Simulation summary

According to PET-OMAD-S (machine-learned potential), NaGe2 (P-3m1) has an elastic constant C44 of 10.46 GPa, a Poisson's ratio (Voigt–Reuss–Hill average) of 0.289, a longitudinal sound speed in the polycrystalline material of 3.618 km s⁻¹, a vt (polycrystal) of 1.970 km s⁻¹ and a Debye temperature derived from elastic moduli of 228.7 K.
At the PBE level, W3Be (Pm-3n) shows a formation enthalpy of 0.13 eV per atom.